wolframite-type FeWO4 was studied in rVV10, where its unit cell volume equals 135.5 Å³ and its number of atoms in the cell equals 12.
Within r2SCAN+rVV10, TeO3 (space group R-3c) is found to have a unit cell volume (hexagonal axes, 24 atoms) of 271.0 Å³.
ScGa2N3 (space group Imm2) was studied in r²SCAN, where its volume of the unit cell equals 1783 Å³, its number of atoms in the cell equals 156 and its volume per atom equals 11.43 Å³.
Y6NiZnSn (space group Immm) was studied in r²SCAN, where its cell volume V equals 960.1 Å³ and its number of formula units Z equals 4.
Within r²SCAN, SrPtPoO6 (space group P312) is found to have a volume of the unit cell of 135.0 Å³ and a number of formula units Z of 1.
Within SevenNet-0 (machine-learned potential), InTe-II is found to have a unit cell volume (Z = 4) of 250.7 Å³.
CaBr2 (space group R-3m) was studied in rev-vdW-DF2, where its volume of the conventional unit cell (hexagonal axes) equals 580.6 Å³, its number of atoms in the cell equals 18 and its volume per atom equals 32.25 Å³.
Within rigid-ion Morse (force field), SnGeO4 (space group P-42_1m) is found to have a unit cell volume of 127.5 Å³ and a number of formula units Z of 2.
KNa2SbSeS3 (space group Cm) was studied in PBEsol, where its conventional cell volume equals 413.4 Å³ and its number of formula units Z equals 2.
Pd3As5Br21 (space group P-1) was studied in r2SCAN+rVV10, where its unit cell volume (58 atoms) equals 1800 Å³.
Y2ZnAl6 (space group C2/m) was studied in HISS, where its conventional cell volume equals 343.9 Å³ and its number of formula units Z equals 2.
Within r²SCAN, Y2RuSi (space group Amm2) is found to have a cell volume V of 175.3 Å³, a number of atoms in the cell of 8 and a volume per atom of 21.91 Å³.